DFT results

formula  space group  theory  result
CaB<sub>6</sub>  Pm-3m  DFT (PBEsol)  unit cell volume 70.28 Å³; number of formula units Z 1
MgSnO<sub>2</sub>  R-3m  DFT (PBE)  unit cell volume (hexagonal axes, Z = 3) 160.2 Å³
LiTaO<sub>2</sub>  P-6m2  DFT (PBEsol)  unit cell volume 159.7 Å³; number of formula units Z 4; volume per atom 9.982 Å³
Ag4C4N4TeS3  Pm  r2SCAN meta-GGA  unit cell volume 345.9 Å³; number of formula units Z 1
Y<sub>16</sub>C<sub>7</sub>AsS<sub>8</sub>  P-1  HSE06 hybrid DFT  unit cell volume 619.8 Å³; number of formula units Z 1
LiRh  P-6m2  r2SCAN meta-GGA  unit cell volume (2 atoms) 26.34 Å³
Ba<sub>4</sub>PBiO  I4mm  r2SCAN meta-GGA  unit cell volume 492.8 Å³; number of atoms in the cell 14
CdZn<sub>3</sub>Se<sub>4</sub>  P3m1  PET-OMat-S (machine-learned potential)  unit cell volume 201.1 Å³; number of formula units Z 1
Zr<sub>2</sub>CuSb<sub>3</sub>  P-4m2  DFT (PBEsol)  unit cell volume 128.4 Å³; number of formula units Z 1
ordered Hf<sub>0.5</sub>Zr<sub>0.5</sub>S<sub>2</sub>  P2<sub>1</sub>/m  DFT (PBEsol)  unit cell volume (12 atoms) 233.6 Å³
Ca<sub>3</sub>Cu<sub>7</sub>Si<sub>4</sub>  C2/m  r2SCAN meta-GGA  unit cell volume 460.3 Å³; number of formula units Z 2
Mo3MnSe8  R-3m  rev-vdW-DF2  unit cell volume (hexagonal axes) 731.3 Å³; number of formula units Z 3
Gd3Si2P4  C2/c  PBE+U  unit cell volume (Z = 4) 776.5 Å³
Tm<sub>2</sub>O<sub>2</sub>S  P-3m1  DFT (PBE)  unit cell volume 79.05 Å³; number of atoms in the cell 5
Pd2AuAl3  P4/mmm  SOGGA  unit cell volume 87.22 Å³; number of formula units Z 1
Sr2PdAuZn2  Pmc21  SOGGA  unit cell volume 263.5 Å³; number of atoms in the cell 12; volume per atom 21.96 Å³
Mo<sub>5</sub>Mn<sub>5</sub>Si<sub>6</sub>  Amm2  r2SCAN meta-GGA  unit cell volume (Z = 2) 421.8 Å³
LiAlO<sub>2</sub>  I-42d  N12  unit cell volume 158.9 Å³; number of formula units Z 4
CuMo5  Cmmm  HSE06 hybrid DFT  unit cell volume 180.5 Å³; number of formula units Z 2
Sr<sub>2</sub>CoTeSe<sub>5</sub>  P1  r2SCAN meta-GGA  unit cell volume (Z = 8) 2019 Å³
MgOsO<sub>4</sub>  Cmmm  r²SCAN+D3(BJ)  unit cell volume 128.8 Å³; number of atoms in the cell 12
Ca<sub>4</sub>TeSe<sub>3</sub>  R-3m  DFT (PBEsol)  unit cell volume (hexagonal axes) 639.8 Å³; number of formula units Z 3
Tl<sub>4</sub>Mg<sub>3</sub>SnF<sub>12</sub>  Im-3m  r2SCAN meta-GGA  unit cell volume (40 atoms) 604.0 Å³
hexagonal close-packed Nb  -  PET-MAD-S 1.6 (machine-learned potential)  unit cell volume 37.31 Å³; number of atoms in the cell 2; volume per atom 18.65 Å³